Computed values

According to DFT-PBEsol, YLuH2O2S2 (Pm) (+2.4% biaxial strain in the (001) plane) (remark: doubtful) has a n(193 nm) of 2.151.